Computed values

silicon / DFT-LDA / volume of the unit cell: 159.1 Å³ / number of atoms in the cell: 8
zinc blende aluminum phosphide / DFT (r2SCAN) / volume of the unit cell (Z = 4): 164.5 Å³
Mo2InFeMg2O8 (Imm2) / r2SCAN+U / volume of the unit cell (28 atoms): 327.6 Å³
Ca2TiWO6 (P21/c) / DFT (r2SCAN) / volume of the unit cell (20 atoms): 230.8 Å³
In4PBi3 (P-43m) / optB88-vdW / volume of the unit cell (8 atoms): 295.1 Å³ / volume per atom: 36.88 Å³
C10H7Sb3 (P-1) / r2SCAN+D3(BJ) / volume of the unit cell (40 atoms): 602.7 Å³ / volume per atom: 15.07 Å³
Ti3VC4 (Cmmm) / MACE-MPA-0 (machine-learned potential) / volume of the unit cell: 156.7 Å³ / number of atoms in the cell: 16
MgPb4SeTe4 (I4/mmm) / SevenNet-l3i5 (machine-learned potential) / volume of the unit cell: 664.2 Å³ / number of atoms in the cell: 20
boron phosphide (P6_3/mmc) / r2SCAN+rVV10 / volume of the unit cell: 64.82 Å³ / number of atoms in the cell: 4
L12 MnPd3 (Pm-3m) / DFT (r2SCAN) / volume of the unit cell: 59.40 Å³ / number of atoms in the cell: 4
Ga2PtLi (Fm-3m) / DFT (PBEsol) / volume of the unit cell: 225.6 Å³ / number of formula units Z: 4
rhombohedral cadmium metastannate / DFT (PBE) / volume of the unit cell (hexagonal axes): 405.6 Å³ / number of formula units Z: 6 / volume per atom: 13.52 Å³
BiSnSbS4 (I-4m2) / DFT (PBEsol) / volume of the unit cell: 348.1 Å³ / number of formula units Z: 2 / volume per atom: 24.86 Å³
C9H8BrNO (P-1) / rVV10 / volume of the unit cell (Z = 2): 398.8 Å³ / volume per atom: 9.969 Å³
GeTiO4 (P-6m2) / DFT (PBEsol) / volume of the unit cell (Z = 2): 275.2 Å³ / volume per atom: 22.93 Å³
PtNiCo2Ca4N4 (Fmmm) / DFT-LDA / volume of the unit cell (Z = 4): 686.9 Å³
SnK2STe2 (P3m1) / PET-MAD-S 1.6 (machine-learned potential) / volume of the unit cell (6 atoms): 197.3 Å³
aluminum nitride (F-43m) / revPBE / volume of the unit cell: 87.10 Å³ / number of atoms in the cell: 8
NiAs-type TiSe (P63/mmc) / DFT (PBEsol) / volume of the unit cell (4 atoms): 65.94 Å³
CdHgMgCs2Te4 (I222) / r2SCAN+rVV10 / volume of the unit cell: 1355 Å³ / number of formula units Z: 4 / volume per atom: 37.65 Å³
Y8MgS4 (I4/m) / PET-OMAD-S (machine-learned potential) / volume of the unit cell (Z = 2): 649.6 Å³
hexagonal nickel(II) telluride / DFT (PBEsol) / volume of the unit cell: 70.75 Å³ / number of atoms in the cell: 4 / volume per atom: 17.69 Å³
GaSi2HS (P3m1) / rev-vdW-DF2 / volume of the unit cell (Z = 1): 96.92 Å³ / volume per atom: 19.38 Å³
Ag2SrBa4 (P2_1/m) / DFT (r2SCAN) / volume of the unit cell: 673.8 Å³ / number of formula units Z: 2